Computed values

O3 Pb1 Sr2 (#71) was studied in MACE-MPA-0 (machine-learned potential), where its volume equals 18 Å³ per atom.
NbNiP2 (Pnma) was studied in r2SCAN, where its net moment equals 0.0 μB per atom.